At the r2SCAN+rVV10 level, La2S3 (C2/m) shows a [101]-direction electron mass of 0.58 m0, an electron effective mass me* along the b direction of 0.82 m0 and an electron effective mass along a direction 2° from [101̄] of 0.88 m0.
According to r2SCAN + spin-orbit coupling, electrons in the conduction band of layered perovskite strontium pyroniobate (Cmc2₁, orthorhombic) has a maximum S²σ/τ at room temperature for abs(S) ≥ 100 μV/K of 4.8 ×10¹⁰ W/(m K² s).
According to r2SCAN+rVV10, the (21̄1̄3) Fe₉Ge₄Mn₄Nb₄Os₃ surface (R3, rhombohedral) has a surface energy of 2.66 J/m^2.
At the DFT (PBEsol) level, AuGaZr (P6₃/mmc, hexagonal) shows a DOS within ~0.2 eV of EF of 0.748 states/eV per atom and a ΔE relative to F4̄3m of -46.02 meV per atom.
According to DFT-LDA, an atomically thin sheet of GaInSSe₂ (2L, parallel, top-layer Se over bottom-layer In) (remark: doubtful: the k-mesh, or the interpolation on it, may be too coarse) has a work function of 4.50 eV.
At the r2SCAN+U shifted to the HSE06 gap level, Na4CrV3O8 (C2/m) shows a long-wavelength limit of the optical refractive index n∞ of 1.98, a high-frequency dielectric constant ε∞ of 3.91, a n at 589 nm of 2.05, a long-wavelength Δn of 0.273, a birefringence at a wavelength of 589 nm of 0.372 and an E_onset (direct absorption, α = 1/μm) of 2.95 eV.
At the r2SCAN meta-GGA level, Cu₅Pt₂ (C2/c, monoclinic) shows a free-carrier plasma energy without interband screening of 5.17 eV, a minimum Drude plasma frequency over polarization directions of 4.46 eV, a plasmonic figure of merit −ε′/ε″ at 633 nm of 0.59, an αs (opaque sample) of 32 %, a VLT (10 nm film) of 25 % and a hyperbolic bandwidth of 0.00 eV.
According to r2SCAN meta-GGA, V2MnRu5 (I4/mmm) has a bulk modulus of 249 GPa.